First-principles data

When rhombohedral OPPrZn is calculated with DFT (r2SCAN), the lattice thermal conductivity along the a axis at room temperature from the Boltzmann transport equation with r2SCAN is 11.51 W m-1 K-1, the BTE-calculated b-direction phonon thermal conductivity κph at room temperature in r2SCAN is 11.51 W m-1 K-1, the c-axis κ_lat at room temperature from first-principles Boltzmann transport (r²SCAN) is 6.37 W m-1 K-1, the phonon MFP at 50% of cumulative κL at room temperature from the Boltzmann transport equation with r2SCAN is 84.8 nm, the r2SCAN-BTE orientationally averaged lattice thermal conductivity at room temperature in the isotopically pure limit is 10.00 W m-1 K-1 and the four-phonon (4ph) share of scattering among the phonons responsible for heat transport at room temperature from the Peierls–Boltzmann equation in r2SCAN is 6.0 %. When BiPO4 (Cmcm) is calculated with PBEsol+D3, the calculated Eg (direct) is 3.962 eV. When a substitutional Sb impurity at the Sn site in tetragonal MgS4SnTl2 (I-42m) (1/4 substitution) is calculated with DD-PBE0 (remark: doubtful), the calculated widest gap in the density of states around EF is 0.727 eV. We ran PBEsol+DMFT on the (10-10) surface of Sr2Ni3 (P-3m1) (7.0 Å film) and found that its calculated bandgap energy is 0.00 eV.